crystal & space group & theory & result \\
\hline
BaGa$_{3}$Zn & #119 & DFT (r2SCAN) & unit cell volume (Z = 2) 220.3 Å³ \\
GaAlAsSb & P3m1 & DFT (PBEsol) & cell volume 102.9 Å³; number of atoms in the cell 4 \\
BaFeP$_{2}$Rh & #119 & DFT (r2SCAN) & volume of the unit cell (Z = 2) 189.1 Å³; volume per atom 18.91 Å³ \\
TaNb3W2Zn2 & I4mm & DFT (r2SCAN) & unit-cell volume 263.1 Å³; number of formula units Z 2 \\
Mn4GaSi3 & R3 & SevenNet-l3i5 (machine-learned potential) & conventional cell volume (hexagonal axes, Z = 3) 287.3 Å³; volume per atom 11.97 Å³ \\
AlB$_{2}$N$_{3}$ & #156 & DFT (PBEsol) & unit cell volume (12 atoms) 88.56 Å³ \\
AlN$_{3}$ScY & #65 & DFT (PBEsol) & volume of the unit cell 278.6 Å³; number of formula units Z 4 \\
CsRbLi2ZrSe4 & P2 & DFT (r2SCAN) & unit-cell volume 282.9 Å³; number of formula units Z 1 \\